Simulation summary

Crystal  Space group  Method  Volume of the unit cell [Å³]  Number of atoms in the cell  Volume per atom [Å³]
monoclinic Rb3Cu8Se6  C2/m  GGA-PBE  746.3  34  21.95